Calculated properties

Calculations on strontium chromium zirconium oxide (Sr2CrZrO6) [I4/m] with r2SCAN+U yield an average on-site plus induced spin moment μs per Cr of 2 Bohr magnetons.
Calculations on MoMnTeO6 [P21212] with r2SCAN+U+rVV10 yield an average on-site plus induced spin moment μs per Mn of 5 Bohr magnetons.
Calculations on RhPbTeO6 [P-31c] with r2SCAN meta-GGA yield an average on-site plus induced spin moment μs per Rh of 1 Bohr magnetons.
With r2SCAN+U, we obtain for chromium vanadium oxide (CrV3O9) [C2/c] an average on-site plus induced spin moment μs per Cr of 3 Bohr magnetons.
With r2SCAN meta-GGA, we obtain for Sc3Zr2Zn intermetallic [P4/mmm] (remark: The state that began with all its spins parallel has lost its moments, and lies 5.1 meV per spin above this order in r2SCAN, which is far less than parallel spins do in the model. So its spins don't follow the model, and none of these values can be relied on) an average on-site plus induced spin moment μs per Zr of 0.52 Bohr magnetons.
With r2SCAN+U+rVV10, we obtain for rubidium barium chromium chloride (RbBa2CrCl8) [P-1] an average on-site plus induced spin moment μs per Cr of 3 Bohr magnetons.
With r2SCAN meta-GGA, we obtain for rubidium potassium osmium oxide (Rb2K3OsO6) [C2/m] an average on-site plus induced spin moment μs per Os of 1 Bohr magnetons.
Calculations on Li3MnHP2O8 [P21] with r2SCAN+U yield an average on-site plus induced spin moment μs per Mn of 5 Bohr magnetons.
Calculations on radium gadolinium silver sulfide (RaGdAgS3) [C2/m] with r2SCAN+rVV10 yield an average on-site plus induced spin moment μs per Gd of 7 Bohr magnetons.
With r2SCAN meta-GGA, we obtain for magnesium zirconium titanium nitride (MgZr2TiN) [P4/mmm] an average on-site plus induced spin moment μs per Ti of 0.74 Bohr magnetons.
Calculations on cadmium cobalt fluoride (CdCo2F6) [P-31m] with r2SCAN+U yield an average on-site plus induced spin moment μs per Co of 3 Bohr magnetons.
With r2SCAN+U, we obtain for Ba2MnP2O8 [P21/c] an average on-site plus induced spin moment μs per Mn of 5 Bohr magnetons.
With r2SCAN meta-GGA, we obtain for yttrium manganese tungsten oxide (YMnW2O8) [P-1] an average on-site plus induced spin moment μs per Mn of 4.83 Bohr magnetons.
Calculations on bismuth manganese palladium oxide (Bi2MnPdO6) [R3] with r2SCAN meta-GGA yield an average on-site plus induced spin moment μs per Mn of 4.84 Bohr magnetons.
Calculations on titanium manganese germanide (TiMnGe) [P-62m] with r2SCAN meta-GGA yield an average on-site plus induced spin moment μs per Mn of 2.59 Bohr magnetons.
Calculations on YCu3Ti4O12 [Im-3] with r2SCAN meta-GGA yield an average on-site plus induced spin moment μs per Cu of 0.66 Bohr magnetons.
Calculations on murdochite-type MnMg6O8 with r2SCAN+U yield an average on-site plus induced spin moment μs per Mn of 3 Bohr magnetons.
With r2SCAN+U, we obtain for barium manganese uranium oxide (BaMnUO6) [P312] an average on-site plus induced spin moment μs per Mn of 3 Bohr magnetons.
Calculations on calcium niobium vanadium oxide (Ca2NbVO6) [P-1] with r2SCAN meta-GGA yield an average on-site plus induced spin moment μs per V of 1.93 Bohr magnetons.
With r2SCAN+U, we obtain for NaSmCoWO6 [P21] an average on-site plus induced spin moment μs per Co of 3 Bohr magnetons.
With r2SCAN+U+rVV10, we obtain for NH4Co(HCO2)Cl2 [C2/c] an average on-site plus induced spin moment μs per Co of 3 Bohr magnetons.
With r2SCAN meta-GGA, we obtain for RuZnLiNa3O6 [C2] an average on-site plus induced spin moment μs per Ru of 2 Bohr magnetons.
With r2SCAN+U+rVV10, we obtain for MgMoF6 [C2/m] an average on-site plus induced spin moment μs per Mo of 2 Bohr magnetons.
Calculations on iron gallium selenide (FeGa2Se4) [P-42m] with r2SCAN meta-GGA yield an average on-site plus induced spin moment μs per Fe of 4 Bohr magnetons.